First-principles data

r²SCAN predicts that Ge3P4 (P-43m) has a gap slope with pressure of -50.4 meV/GPa, a computed gap slope with log volume of 3.23 eV, a computed least direct gap slope with log volume of 2.74 eV and a hydrostatic bulk modulus of 64.1 GPa.